La<sub>4</sub>Rh<sub>3</sub>/germanium(001) contact; r²SCAN with HSE06 band edges (remark: this method failed its lab check); electron Schottky barrier 0.23 eV; hole Schottky barrier 0.42 eV
D019 TiCo<sub>3</sub> (space group P6<sub>3</sub>/mmc); r²SCAN; volume-normalized absorption cross section of a small nanosphere in water (400–700 nm) 8.1 μm²/μm³; volume-normalized absorption cross section of a small nanosphere in water (700–1350 nm) 3.8 μm²/μm³
orthorhombic LaInO3 (space group Pnma), In 3d5/2 core level; HSE06; binding energy E<sub>B</sub> (E<sub>VBM</sub> = 0) 439.14 eV
VSbS3 (space group Pnma); r²SCAN+rVV10 shifted to the HSE06 gap; calculated offset of the absorption onset above the band gap 0.17 eV; direct optical absorption onset E<sub>onset</sub> at 10 μm⁻¹ 1.59 eV; direct optical absorption coefficient α at λ = 589 nm 20 per μm; ideal solar cell efficiency for a 0.5 μm thick absorber with direct absorption only 28.8 %